Within r2SCAN+rVV10, a random alloy of GaTe0.364S0.636 (space group P63/mmc) is found to have an avg. NN spacing (Ga–Te) of 2.63 Å and an avg. NN spacing (Ga–S) of 2.35 Å.
Within r2SCAN+rVV10, cubic Ta (110) deposited on cubic Bi12SiO20 (110), lattice match 2 (remark: this method failed a lab check: work of separation) is found to have a work of separation W_sep of 3.43 J m-2.
CaMg2Ag (space group P4/nmm, tetragonal) was studied in r²SCAN, where its Im ε_inter at ħω = 3 eV equals 2.4 and its Im ε_inter at ħω = 5 eV equals 2.3.
C12H8ClNO2S2 (space group P-1, triclinic) was studied in r2SCAN + spin-orbit coupling, where its energy separation of the spin-split valence bands equals 0.00 meV, its spin-splitting parameter α of the valence band equals 0.00 eV Å, its SOC-induced conduction-band spin splitting equals 0.00 meV and its k-linear conduction-band spin-splitting coefficient equals 0.00 eV Å.
Within EAM (force field), Ta5Au (space group Cmmm, orthorhombic) (remark: doubtful: it relaxed to a cell whose proportions differ from the given one's by over 8%) is found to have a V/N of 18.3 A^3/atom.
ordered BaZr0.5Ti0.5N2 (space group P4mm, tetragonal) was studied in LDA (remark: without LO-TO splitting), where its highest-frequency Γ mode without LO–TO splitting equals 781 cm-1.
Within HSE06, Ta8Ge (space group I4/mmm) (on the lattice of Ta8Sn) is found to have a calculated bandgap energy of 0.00 eV.
Within r2SCAN with HSE06 band edges, Fe on Sc's site in CaSc2O4 (space group Cmcm) (in the growth that favours it most) is found to have a ΔH_f (E_F = E_VBM + E_g/2) of 0.44 eV.